r2SCAN run on Co1 Li8 N3 (C2/m) finished: nearest neighbours (Co–N) = 1.80 Å, nearest neighbours (Li–N) = 1.92 Å, nearest neighbours (Li–Li) = 2.10 Å
r2SCAN+U run on CaMn2O4 (Cmcm) finished: nearest neighbours (Mn–O) = 1.88 Å, nearest neighbours (Ca–O) = 2.29 Å
r2SCAN run on S12 Si3 Tb4 (P2₁/c) finished: nearest neighbours (Si–S) = 2.07 Å, nearest neighbours (Tb–S) = 2.71 Å
r2SCAN+rVV10 run on In2 Si1 Te1 (I4̄2d) finished: nearest neighbours (In–Si) = 2.57 Å, nearest neighbours (In–Te) = 2.92 Å
r2SCAN+rVV10 run on CuGaTe4Cl4 (P21/c) finished: nearest neighbours (Ga–Cl) = 2.16 Å, nearest neighbours (Cu–Cl) = 2.41 Å, nearest neighbours (Cu–Te) = 2.53 Å, nearest neighbours (Te–Te) = 2.71 Å
r2SCAN+rVV10 run on Cu1 N3 (I4₁/amd) finished: nearest neighbours (N–N) = 1.18 Å, nearest neighbours (Cu–N) = 1.92 Å
r2SCAN run on BaZrO3 (I4/mcm) finished: nearest neighbours (Zr–O) = 2.10 Å, nearest neighbours (Ba–O) = 2.93 Å
r2SCAN+rVV10 run on Ca1 Cd1 Cl2 H2 O2 (P3m1) finished: nearest neighbours (O–H) = 0.97 Å, nearest neighbours (Cd–O) = 2.28 Å, nearest neighbours (Ca–O) = 2.29 Å, nearest neighbours (H–Cl) = 2.63 Å
r2SCAN run on TiPt4In (Cmcm) finished: nearest neighbours (Ti–Pt) = 2.70 Å, nearest neighbours (Pt–In) = 2.72 Å, nearest neighbours (Pt–Pt) = 2.72 Å
r2SCAN+rVV10 run on O4 Pt1 (C2/m) finished: nearest neighbours (O–O) = 1.20 Å, nearest neighbours (Pt–O) = 2.03 Å
r2SCAN run on As1 Hf1 Mo1 (P6̄2m) finished: nearest neighbours (Mo–As) = 2.51 Å, nearest neighbours (Hf–As) = 2.78 Å
r2SCAN run on F8 Hg1 Pd2 Rb1 (P1̄) finished: nearest neighbours (Pd–F) = 1.92 Å, nearest neighbours (Hg–F) = 2.25 Å, nearest neighbours (Rb–F) = 2.74 Å